{"formula": "thortveitite-type Sc2Si2O7", "xc": "HSE06+BSE", "binding energy E_bind of the lowest momentum-direct exciton [eV]": 1.154, "optical gap (lowest bright exciton) [eV]": 5.807, "n(589 nm) with excitonic effects": 1.878, "measured": "refractive index = 1.793 (thortveitite, single crystal, at 589 nm, middle principal value)"}
{"formula": "tetragonal RbNa2BN2", "sg": "I4/mmm", "xc": "HSE06+BSE", "binding energy E_bind of the lowest momentum-direct exciton [eV]": 0.832, "n(589 nm) with excitonic effects": 1.961}